- Ag₆F₈Zn [R-3]: r2SCAN meta-GGA phonon cutoff frequency 425 cm^-1, average phonon frequency ⟨ω⟩ 165 cm^-1, Debye temperature from the mean phonon frequency 317 K, max. phononic bandgap width 31 cm^-1, zero-point energy (ZPE) 30.8 meV atom⁻¹, gravimetric heat capacity at constant volume (298 K) 0.404 J/(g K)
- BeZn4SSe4 [R3m], on the lattice of BeCd4SSe4: HSE06 hybrid DFT calculated direct band gap 1.862 eV
- Be₅CaP₄(11-20) surface [R3m]: r2SCAN meta-GGA surface ionization energy 4.5 eV
- CdBeTe2 [Pna21]: r²SCAN+rVV10 density ρ 5.61 g cm⁻³, formation energy ΔEcp relative to the most competing phases 17 meV atom⁻¹, E_coh 3.01 eV atom⁻¹
- CSi₃Sn₄ [P3m1], biaxial ε∥ = +0.75%, (0001) plane: r2SCAN meta-GGA (remark: without LO-TO splitting) maximum zone-center phonon frequency (no LO-TO splitting) 540 cm^-1
- Mg4Pt [Pbam]: r2SCAN meta-GGA ε1 at 633 nm -20, imaginary dielectric function ε2(633 nm) 14
- NaLiRaSnSe4 [I-4]: DFT (PBEsol) calculated energy gap 1.9 eV
- TiPdPtTe3Se3 [R3]: evGW@r²SCAN calculated energy gap 0.6 eV